First-principles data

compound & symmetry & system & method & remark & highest zone-center phonon [cm-1] \\
\hline
MgCoGe & P4/nmm & - & r2SCAN meta-GGA & without LO-TO splitting & 299 \\
Al$_{3}$Ni$_{2}$ & Immm & biaxially strained by +2% in the (100) plane, cell otherwise fixed & r2SCAN meta-GGA & without LO-TO splitting & 344 \\